DFT results

* beryllium aluminate (100) (olivine structure) with a nickel(111) overlayer: r2SCAN+rVV10 (remark: this method failed a lab check: a work of adhesion's change between two substrates) ideal work of separation (W$_{sep}$) 1.83 J/m^2, interfacial work of adhesion (bounded above by 2γ of the metal) 1.83 J/m^2, contact angle θ 105 °
* Cmce Ta3I7(001) on I41/a SrZnF4(112): r2SCAN+rVV10 separation work 0.20 J/m^2, minimum atom–atom distance between film and substrate 3.18 angstrom, interface dipole potential step ΔV -0.36 eV
* nickel monoboride (010) [Cmcm]/titanium nitride (100) [Fm-3m]: r2SCAN+rVV10 separation work 3.00 J/m^2, minimum atom–atom distance between film and substrate 1.97 angstrom, contact potential difference Φ(film) − Φ(substrate) 2.29 eV
* zinc selenide (110) [F-43m]/tungsten diselenide (0001) [P6$_{3}$/mmc]: r2SCAN+rVV10 separation work 0.24 J/m^2, minimum atom–atom distance between film and substrate 3.52 angstrom, interface dipole potential step ΔV 0.07 eV
* bismuth oxysulfide (021) [Pnnm]/Zn$_{3}$Mo$_{2}$O$_{9}$(001) [P2$_{1}$/m]: r2SCAN+rVV10 separation work 0.741 J/m^2, minimum atom–atom distance between film and substrate 1.97 angstrom, interface dipole potential step ΔV -0.739 eV
* R-3m Ba3P2O8(01-15) on Cm AlGa3N4(010) [wurtzite (11-20)]: r2SCAN+rVV10 separation work 0.952 J/m^2, minimum atom–atom distance between film and substrate 1.82 angstrom, interface dipole potential step ΔV -1.22 eV
* magnesium fluoride (101) [P4$_{2}$/mnm]/lead metaantimonate (10-11) [P-31m], fit 2: r2SCAN+rVV10 separation work 0.838 J/m^2, minimum atom–atom distance between film and substrate 1.99 angstrom, interface dipole potential step ΔV 0.116 eV
* HoHg(100) [Pm-3m]/SrAg$_{5}$(11-21) [P6/mmm]: r2SCAN+rVV10 separation work 2.30 J/m^2, minimum atom–atom distance between film and substrate 2.82 angstrom, contact potential difference Φ(film) − Φ(substrate) -0.28 eV
* calcium fluoride (110) [Fm-3m]/TmNiSb(110) [F-43m]: r2SCAN+rVV10 separation work 0.817 J/m^2, minimum atom–atom distance between film and substrate 2.21 angstrom, interface dipole potential step ΔV -2.72 eV
* gallium oxide (100) [C2/m]/zinc selenide (110) [F-43m]: r2SCAN+rVV10 separation work 0.29 J/m^2, minimum atom–atom distance between film and substrate 2.25 angstrom, interface dipole potential step ΔV -0.01 eV
* zirconium monosulfide (001) [P4/nmm]/dysprosium oxide (110) [Ia-3]: r2SCAN+rVV10 (remark: this method failed a lab check: work of separation) separation work 0.81 J/m^2
* cadmium sulfide (110) [F-43m]/boron arsenide (110) [F-43m]: r2SCAN+rVV10 separation work 0.849 J/m^2, minimum atom–atom distance between film and substrate 1.92 angstrom, interface dipole potential step ΔV -0.502 eV